Simulation summary

formula, space group, case, theory, remark, result
Ba2SrSeO6, Fm-3m, Sr vacancy, DFT-HSE06, -, transition level below conduction band (+2/+1) 3.70 eV
"a-Ga2O3–SnO2–ZnO (24.2 mol% Ga2O3, 42.2 mol% SnO2, 33.5 mol% ZnO)", -, -, r2SCAN+rVV10, a learned potential made the glass; this method failed its lab check; its conductivities tend to be low, Allen-Feldman thermal conductivity (100 K) 0.465 W/(m K); Allen-Feldman thermal conductivity (150 K) 0.622 W/(m K); Allen-Feldman thermal conductivity (200 K) 0.730 W/(m K); Allen-Feldman thermal conductivity (250 K) 0.806 W/(m K); Allen-Feldman thermal conductivity (400 K) 0.925 W/(m K); Allen-Feldman thermal conductivity (500 K) 0.961 W/(m K)
Cu2ZnSiSe4, Pmn21, -, DFT-PBEsol, -, shear modulus 30 GPa; Young's modulus 80 GPa
Bi1 Ca2 K1 O5, "Immm, #71", -, DFT (LDA), -, electron effective mass 0.54 m_e
SrMg3Pd2, P6/mmm, -, DFT-r2SCAN, -, reflectance (450 nm) 46 %; reflectance (550 nm) 74 %; reflectance (633 nm) 81 %; reflectance (650 nm) 82 %
Ba2LaZn2TaO8, P4/mmm, -, DFT-r2SCAN, -, highest polar longitudinal frequency 714 cm-1
Pd3 V1, "Pm-3m, #221", "biaxial ε_∥ = +2.4%, (111) plane", MEAM (force field), not the ground state, lowest optical phonon at the zone centre (negative if imaginary) 126.9 cm⁻¹
Ag2 Cu1 Sn1, "Pmmm, #47", -, PET-OMat-S (machine-learned potential), -, formation energy 0.06 eV/atom
Hf6 Sc2 Zr1, "C2/m, #12", -, DFT-r2SCAN, -, mean Bader basin volume (Sc) 14.3 Å³; mean Bader basin volume (Hf) 25.6 Å³; mean Bader basin volume (Zr) 24.1 Å³
bixbyite In2O3, "Ia-3, #206", Si_In-V_O complex, DFT-r2SCAN, -, "lowest energy found relative to the nearest pair (charge +3, 4.78 Å apart) 1.32 eV; lowest energy found relative to the nearest pair (charge +3, 4.98 Å apart) 0.27 eV"
Br3 H3 N1 Sc1, "P-1, #2", -, r2SCAN+rVV10, -, highest phonon frequency 3494 cm-1; highest longitudinal phonon frequency at gamma 3494 cm-1; mean phonon frequency 764 cm-1; Debye temperature of the mean phonon frequency 1465 K; widest phonon gap 1704 cm-1; zero point energy 142.0 meV/atom
Al1 C1 Mo2, "R3m, #160", -, DFT-r2SCAN, -, root mean square Fermi speed 0.55 ×10⁶ m/s; coupling weighted logarithmic mean phonon energy 25 meV; coupling weighted root mean square phonon energy 34 meV; lambda times mean square phonon energy 450 meV²; phonon energy below which half of lambda lies 23 meV; highest phonon energy 82 meV
γ-Ca2SiO4, "Pnma, #62", -, DFT-r2SCAN, -, elastic constant (C11) 130 GPa; elastic constant (C12) 68.6 GPa; elastic constant (C13) 68.2 GPa; elastic constant (C22) 162 GPa; elastic constant (C23) 71.5 GPa; elastic constant (C33) 192 GPa
Al1 Nb2 V1 (331), "Fm-3m, #225", -, r2SCAN+rVV10, -, surface energy 2.17 J/m2
S1 Ti2, "P6_3/mmc, #194", cell parameters taken from Ti2Se, PET-OMAD-S (machine-learned potential), -, lowest optical phonon at the zone centre (negative if imaginary) 99.78 cm⁻¹
ZnGaBi, F-43m, -, DFT-r2SCAN, -, interband ε2 (3 eV) 5.9; interband ε2 (5 eV) 4.4